[r2SCAN] AgAu3Al4O8 (R-3m): conventional cell volume (hexagonal axes) = 532.9 Å³, number of atoms in the cell = 48
[r2SCAN] TiPd4In3 (Pmmn): conventional cell volume = 271.2 Å³, number of formula units Z = 2
[PET-OMat-S (machine-learned potential)] PdGe2 (Pnnm): conventional cell volume = 108.7 Å³, number of atoms in the cell = 6
[r2SCAN] MnCoGe (Cmcm): conventional cell volume = 152.8 Å³, number of atoms in the cell = 12, volume per atom = 12.73 Å³
[r2SCAN] Th5Pb3 (P63/mcm): conventional cell volume (Z = 2) = 515.0 Å³, volume per atom = 32.19 Å³
[N12] Y2InP (C2/m): conventional cell volume (8 atoms) = 199.4 Å³
[r2SCAN+rVV10, at 300 K with vibrations] SrIn2As2 (P63/mmc): conventional cell volume (Z = 2) = 283.7 Å³
[r2SCAN+rVV10] Sr2RhP (R3m): conventional cell volume (hexagonal axes) = 361.8 Å³, number of atoms in the cell = 12
[r2SCAN] MnFe2CoP2 (Pmc21): conventional cell volume (Z = 2) = 134.0 Å³
[WC] Ce2Rh3Al (R-3m): conventional cell volume (hexagonal axes) = 319.3 Å³, number of formula units Z = 3
[r2SCAN] Ca2SnSe4 (Pnma): conventional cell volume (Z = 4) = 855.4 Å³
[optB86b-vdW] Mo3SeF24 (Fm-3m): conventional cell volume (Z = 4) = 2032 Å³